At the r2SCAN+rVV10 level, Sr2Pd3Bi2 in C2/m shows a Sr 4d partial density of states at the Fermi level per eV per Sr atom of 0.41, a Pd 4d partial density of states at the Fermi level per eV per Pd atom of 0.25, a Bi 6s partial density of states at the Fermi level per eV per Bi atom of 0.027 and a Bi 6p partial density of states at the Fermi level per eV per Bi atom of 0.49.

According to r2SCAN, Y3Rh2PdSn3 in P-62m has an Y 4d partial density of states at the Fermi level per eV per Y atom of 0.41, a Rh 4d partial density of states at the Fermi level per eV per Rh atom of 0.40, a Pd 4d partial density of states at the Fermi level per eV per Pd atom of 0.096, a Sn 5s partial density of states at the Fermi level per eV per Sn atom of 0.016 and a Sn 5p partial density of states at the Fermi level per eV per Sn atom of 0.32.